{"formula": "Re3MoO12", "sg": "Pmmm, orthorhombic", "xc": "WC", "unit cell volume (16 atoms) [Å³]": 214.5, "volume per atom [Å³]": 13.40}
{"formula": "tetragonal diiron boride", "sg": "I4/mcm, tetragonal", "xc": "revTPSS", "unit cell volume [Å³]": 105.0, "number of atoms in the cell": 12}
{"formula": "ScAg2Ga", "sg": "P4/mmm, tetragonal", "xc": "rev-vdW-DF2", "unit cell volume [Å³]": 75.22, "number of formula units Z": 1}
{"formula": "Ba3Y2OsO9", "sg": "P-3m1, trigonal", "xc": "r2SCAN", "unit cell volume (Z = 1) [Å³]": 230.9, "volume per atom [Å³]": 15.39}
{"formula": "WC-type niobium nitride", "xc": "revPBE", "unit cell volume (Z = 1) [Å³]": 22.07}
{"formula": "ordered Mo0.4W0.6C", "sg": "Amm2, orthorhombic", "xc": "PBEsol", "unit cell volume [Å³]": 204.8, "number of atoms in the cell": 20, "volume per atom [Å³]": 10.24}
{"formula": "ScCoZn", "sg": "Imma, orthorhombic", "xc": "HSE06", "unit cell volume [Å³]": 177.3, "number of atoms in the cell": 12}
{"formula": "TiRuRhIr", "sg": "Pmmm, orthorhombic", "xc": "r2SCAN", "unit cell volume [Å³]": 56.28, "number of atoms in the cell": 4}